- hexagonal WC (P$\bar{6}$m2): hybrid DFT (HSE06) unit cell volume (2 atoms) 20.58 Å³, volume per atom 10.29 Å³
- FeAsS (P21/c): DFT-PBE (remark: doubtful) unit cell volume 174.7 Å³, number of atoms in the cell 12, volume per atom 14.56 Å³
- SrGa$_{2}$Se$_{2}$Te$_{2}$ (Cccm): HISS unit cell volume (Z = 4) 852.3 Å³
- KSe8 (I-4m2): MS-B86bl (remark: doubtful: it relaxed to a cell whose proportions differ from the given one's by over 8%) unit cell volume 774.0 Å³, number of formula units Z 2
- La3RuSi (Pm-3m): DFT (r2SCAN) cell volume 154.6 Å³, number of formula units Z 1
- Ta$_{5}$Mo (Cmmm): EAM (force field) volume of the conventional unit cell 210.6 Å³, number of atoms in the cell 12
- GaSbTa2O8 (P2): hybrid DFT (HSE06) unit-cell volume 143.5 Å³, number of formula units Z 1
- Y$_{2}$Nb$_{3}$Ge$_{4}$ (Pnma): DFT (r2SCAN) conventional cell volume 680.4 Å³, number of formula units Z 4, volume per atom 18.90 Å³
- PdAu12In6 (R-3): r²SCAN+SOC unit cell volume (hexagonal axes, Z = 3) 1092 Å³
- CaPS3 (C2/m): PET-MAD-S 1.6+D3(BJ) (machine-learned potential) unit cell volume (20 atoms) 480.9 Å³
- Li$_{7}$In (P$\bar{1}$): DFT-PBEsol conventional cell volume (Z = 1) 149.6 Å³
- KCoO$_{2}$ (I$\bar{4}$2d): r²SCAN+U+rVV10 unit cell volume 231.5 Å³, number of atoms in the cell 16
- YInB$_{2}$N$_{4}$ (Cm): PET-OMat-S (machine-learned potential) cell volume 205.2 Å³, number of atoms in the cell 16
- Ca$_{3}$YTi$_{4}$O$_{12}$ (Pm): r²SCAN+rVV10 unit-cell volume 222.4 Å³, number of formula units Z 1
- Ba3Ni3Zn (Cmcm): DFT (r2SCAN) cell volume V 696.6 Å³, number of atoms in the cell 28, volume per atom 24.88 Å³
- LaAuSb (P3m1): hybrid DFT (HSE06) unit cell volume 80.74 Å³, number of formula units Z 1, volume per atom 26.91 Å³